[r2SCAN meta-GGA] MoSi2 contact on H-terminated diamond (111): interface energy per unit area = 1.37 J/m^2
[LDA+SOC] barium palladium selenide (Ba2PdSe) (space group No. 166): mh* (harmonic average over directions) = 0.337 m0